Task: estimate the r2SCAN meta-GGA result for Sr3Zn2Ge2 [C2/m].
Answer: colour CIELAB (L*) 73, colour CIELAB (a*) -1, colour CIELAB (b*) 4 and colour CIELAB (C*) 4

Task: estimate the r2SCAN meta-GGA result for Mg<sub>8</sub>PtIn<sub>5</sub> [I-4m2].
Answer: colour CIELAB (L*) 91, colour CIELAB (a*) 0.00, colour CIELAB (b*) 0.00 and colour CIELAB (C*) 1

Q: What does r2SCAN meta-GGA give for Ca<sub>3</sub>Ga<sub>3</sub>Al<sub>2</sub> [Cmcm]?
A: The colour CIELAB (L*) is 80, the colour CIELAB (a*) is 1, the colour CIELAB (b*) is 0.00 and the colour CIELAB (C*) is 1.

Q: What does r2SCAN meta-GGA give for LaNiRhGaSb [P4/nmm]?
A: The colour CIELAB (L*) is 75, the colour CIELAB (a*) is 2, the colour CIELAB (b*) is 7 and the colour CIELAB (C*) is 8.

Task: estimate the r2SCAN meta-GGA result for Y<sub>5</sub>GaS<sub>5</sub> [C2/m].
Answer: colour CIELAB (L*) 54, colour CIELAB (a*) 3, colour CIELAB (b*) -2 and colour CIELAB (C*) 4

Q: What does r2SCAN meta-GGA give for Ca<sub>2</sub>Au<sub>4</sub>ZnGe<sub>3</sub> [P-4m2]?
A: The colour CIELAB (L*) is 79, the colour CIELAB (a*) is -5, the colour CIELAB (b*) is 7 and the colour CIELAB (C*) is 8.

Q: What does r2SCAN meta-GGA give for TaPd<sub>2</sub>Pt<sub>5</sub> [I4/mmm]?
A: The colour CIELAB (L*) is 83, the colour CIELAB (a*) is 2, the colour CIELAB (b*) is 2 and the colour CIELAB (C*) is 3.

Task: estimate the r2SCAN meta-GGA result for Nb<sub>6</sub>NiGa<sub>2</sub> [P-62m].
Answer: colour CIELAB (L*) 80, colour CIELAB (a*) 1, colour CIELAB (b*) 3 and colour CIELAB (C*) 3

Q: What does r2SCAN meta-GGA give for Lu5Tl3 [P63/mcm]?
A: The colour CIELAB (L*) is 79, the colour CIELAB (a*) is -6, the colour CIELAB (b*) is 8 and the colour CIELAB (C*) is 10.

Task: estimate the r2SCAN meta-GGA result for Zr2NbAl [P4/mmm].
Answer: colour CIELAB (L*) 77, colour CIELAB (a*) 1, colour CIELAB (b*) -6 and colour CIELAB (C*) 6

Q: What does r2SCAN meta-GGA give for YCu<sub>4</sub>ZnGa<sub>2</sub> [R-3m]?
A: The colour CIELAB (L*) is 82, the colour CIELAB (a*) is 10, the colour CIELAB (b*) is 13 and the colour CIELAB (C*) is 17.

Q: What does r2SCAN meta-GGA give for CaRh4In6 [I-42m]?
A: The colour CIELAB (L*) is 79, the colour CIELAB (a*) is -1, the colour CIELAB (b*) is 10 and the colour CIELAB (C*) is 10.